{"compound": "AlRh₂Ca₂", "space_group": "Immm", "method": "r²SCAN", "phonon-limited resistivity at 300 K [μΩ cm]": 13.0}
{"compound": "TiWB", "space_group": "Cmcm", "method": "r²SCAN", "phonon-limited resistivity at 300 K [μΩ cm]": 12.8}
{"compound": "Ti3GaN", "space_group": "Cmcm", "method": "r²SCAN", "phonon-limited resistivity at 300 K [μΩ cm]": 30.0}
{"compound": "Pd6GeSi2", "space_group": "P-6", "method": "r²SCAN", "phonon-limited resistivity at 300 K [μΩ cm]": 20.3}